Simulation summary

rhombohedral Li$_2$GdIO$_6$ (No. 148) by DFT-r2SCAN -> modulus of rigidity 63.1 GPa, elastic modulus 159 GPa, Poisson's coefficient ν 0.26, crystal density 5.54 g/cm3, bulk modulus under hydrostatic loading 112 GPa, universal elastic anisotropy (A$_U$) 0.93
monoclinic Sr$_3$AsP (No. 14), evaluated at temperature T = 600 K by r²SCAN+rVV10 -> κ$_L$ along a 0.96 W/m·K, lattice thermal conductivity κ$_l$ in the b direction 0.75 W/m·K, κ$_L$ along c 0.92 W/m·K
CsCl-type LiHg (Pm-3m) by DFT-r2SCAN -> average Bader charge of Li 0.87 e, average Bader charge of Hg -0.87 e
orthorhombic In$_3$B$_2$As$_5$ (No. 44) by DFT-r2SCAN -> cell volume per atom 21.7 Å³/atom
monoclinic Ti$_9$N$_7$ (No. 12), Cu in dilute solid solution by DFT-r2SCAN -> Cu solution enthalpy 3.03 eV, solution energy of Cu referenced to its chemical potential at saturation 3.05 eV, misfit volume of Cu -0.5 Å³
tetragonal Ca$_4$TlPb$_3$ (No. 139) by DFT-r2SCAN -> modulus of rigidity 23 GPa, elastic modulus 58 GPa
W2Ru3Ni (Cm), +2.4% biaxial strain in the (100) plane by DFT-PBEsol -> cell volume per atom 14.2 Å³/atom
tetragonal MgHg$_2$F$_6$ (No. 136) by DFT-r2SCAN -> energy above the ground-state hull 53 meV/atom, E$_{coh}$ per atom 3.18 eV per atom, crystal density 6.85 g/cm3, formation energy per atom including spin-orbit coupling -2.287 eV per atom
SrCaRhP (Amm2) by DFT-r2SCAN -> interband imaginary permittivity ε″ at 0.5 eV 14, interband imaginary permittivity ε″ at 0.75 eV 6.2, interband imaginary permittivity ε″ at 1 eV 5.4, interband imaginary permittivity ε″ at 1.25 eV 5.8, interband imaginary permittivity ε″ at 1.5 eV 13, interband imaginary permittivity ε″ at 2 eV 17
cubic Pt$_2$Al (No. 225) by DFT-PBEsol -> electronic density of states near the Fermi level (within about 0.2 eV) 0.321 states/eV per atom, mean Fermi speed 9.656 10⁵ m/s, orientationally averaged unscreened plasma frequency 7.625 eV, direction-averaged ρλ 9.404 10⁻¹⁶ Ω m²
hexagonal WCo$_7$(10$\bar{1}$0) surface (No. 187) by DFT-r2SCAN -> surface energy γ 2.44 J/m^2
orthorhombic Ca$_2$TaN$_3$ (No. 36) by DFT-r2SCAN -> 11 component of the elastic stiffness tensor in Voigt notation 172 GPa, 12 component of the elastic stiffness tensor in Voigt notation 99.9 GPa, 13 component of the elastic stiffness tensor in Voigt notation 68.2 GPa, 22 component of the elastic stiffness tensor in Voigt notation 178 GPa, 23 component of the elastic stiffness tensor in Voigt notation 81.9 GPa, 33 component of the elastic stiffness tensor in Voigt notation 90.1 GPa
monoclinic KCoMoCl$_6$ (No. 5) by r²SCAN+U+rVV10 -> number of electrons in occupied 3p states per K atom 6.0, occupied K 3p band centre relative to the VBM -11.95 eV, number of electrons in occupied 3d states per Co atom 7.2, occupied Co 3d band centre relative to the VBM -3.22 eV, number of electrons in occupied 4d states per Mo atom 4.5, occupied Mo 4d band centre relative to the VBM -2.58 eV
trigonal Ca$_{10}$(PO$_4$)$_6$Se (No. 147), p-type transport by r²SCAN + spin-orbit coupling (remark: The holes are so heavy that they may hop rather than move in bands, which the calculation assumes) -> S at carrier concentration 1e+18 cm⁻³ and T = 900 K 736 μV K⁻¹, S at carrier concentration 1e+19 cm⁻³ and T = 900 K 537 μV K⁻¹, S at carrier concentration 1e+20 cm⁻³ and T = 900 K 338 μV K⁻¹, S at carrier concentration 1e+21 cm⁻³ and T = 900 K 132 μV K⁻¹
monoclinic Ca$_4$EuO(BO$_3$)$_3$ (No. 8) by DFT-r2SCAN (remark: the magnetic order is undecided) -> net spin moment 0.33 Bohr magnetons per atom
trigonal K$_2$Bi$_2$Al$_2$O$_7$ (No. 164) by DFT-r2SCAN -> conduction-band effective mass parallel to the ab plane 0.59 m_0, conduction-band effective mass along c 1.1 m_0